Computed values

Zn3As2O6 in Pbam by DFT-r2SCAN -> mean electron mass 1.60 electron masses
HoTe2O5Cl in P-1 by r²SCAN+rVV10 -> mean electron mass 0.89 electron masses
Ca3Se2Te in P-3m1 by DFT-PBEsol -> mean electron mass 0.36 electron masses
GaVF4 in C2/c by r²SCAN+U -> mean electron mass 19.00 electron masses
AgAu3Al4O8 in Imm2 by mBJ -> mean electron mass 0.62 electron masses
Ag2CuAsSe4 in I-4 by HSE06+SOC -> mean electron mass 0.08 electron masses
Be4FeSi in F-43m by BEEF-vdW -> mean electron mass 0.27 electron masses
HfPt3S8 in C2/m, isolated sheet, 2 layers by rVV10 -> mean electron mass 0.31 electron masses
CuC32N8Cl16 in C2/m by r²SCAN+rVV10 -> mean electron mass 6.00 electron masses
CoTcF6 in R-3 by r²SCAN+U -> mean electron mass 16.00 electron masses
MgHg3Se2Te2 in Cmm2 by DFT-r2SCAN (remark: doubtful: the gap is so narrow that the bands may be inverted) -> mean electron mass 0.03 electron masses
LuSc3S3O4 in Amm2 by DFT-PBEsol (remark: doubtful: two programs disagree under PBEsol) -> mean electron mass 0.33 electron masses
B4PAs2Sb in R3m by DFT-PBEsol -> mean electron mass 0.31 electron masses
SrTi2F10 in C2/c by DFT-r2SCAN -> mean electron mass 6.30 electron masses
Ba2SF2 in P-3m1 by WC -> mean electron mass 0.78 electron masses
EuHfS3 in Pnma by DFT-r2SCAN -> mean electron mass 0.62 electron masses